First-principles data

## RbTlCaF4 in I4mm
r2SCAN results
ΔE_hull: 42 meV per atom
cohesive energy Ec: 4.36 eV atom⁻¹
crystallographic density Dx: 4.97 g/cm3
SOC-corrected formation energy: -3.127 eV atom⁻¹

## MnSbSe₄ in C2/m, monoclinic, at T = 600 K
r²SCAN+rVV10 results
remark: metallic, and in good metals electrons carry most of the heat; the lattice part leaves out scattering by electrons, so may be too high
lattice thermal conductivity (κl) along [100]: 0.74 W m-1 K-1
b-direction phonon thermal conductivity kph: 5.3 W m-1 K-1
κL along c: 4.3 W m-1 K-1